First-principles data

ε-TiO / r2SCAN+U / conventional cell volume: 62.88 Å³ / number of formula units Z: 3 / volume per atom: 10.48 Å³
Ag5OF5 (C2/m) / r2SCAN / conventional cell volume (Z = 2): 330.4 Å³ / volume per atom: 15.02 Å³
Ca7MgTa32O88 (P312, #149) / r2SCAN / conventional cell volume (128 atoms): 1642 Å³ / volume per atom: 12.83 Å³
V3S4 (P6_3/m, #176) / PBEsol / conventional cell volume: 222.0 Å³ / number of atoms in the cell: 14